Calculated properties

Q: What does HSE06 hybrid DFT give for Ca₃Sb₂ (space group Ia3̄)?
A: The net moment is 0.0 μB/atom.

Task: estimate the r2SCAN meta-GGA result for Rb₂RuClBr₅ (space group I4mm) (cell parameters taken from Cs₂RuClBr₅).
Answer: net moment 0.2 μB/atom

Q: What does r2SCAN meta-GGA give for Sr₃Ge₂O₇ (space group I4/mmm)?
A: The net moment is 0.0 μB/atom.

Q: What does WC give for Fe2WCSn (space group P4/mmm)?
A: The net moment is 0.7 μB/atom.

Q: What does r2SCAN+rVV10 give for Cs₂TaCl₄F₂ (space group C2/m)?
A: The net moment is 0.0 μB/atom.

Task: estimate the HSEsol result for CsPb₂Po(CO₃)F (space group R3m).
Answer: net moment 0.0 μB/atom

Q: What does GGA-PBEsol give for AcPd₂Ge₂ (space group I4/mmm)?
A: The net moment is 0.0 μB/atom.

Q: What does HSE06 hybrid DFT give for FeO (space group C2/m)?
A: The net moment is 0.0 μB/atom.

Q: What does r2SCAN+U give for MnGeSbO6 (space group Pmn21) (remark: the magnetic order is undecided)?
A: The net moment is 0.4 μB/atom.

Task: estimate the r2SCAN meta-GGA result for NaVS2 (space group R3m).
Answer: net moment 0.0 μB/atom

Task: estimate the r2SCAN meta-GGA result for YFePdGe₂ (space group I4̄m2).
Answer: net moment 0.0 μB/atom

Task: estimate the r2SCAN meta-GGA result for Na₂CoN (space group P3̄m1).
Answer: net moment 0.0 μB/atom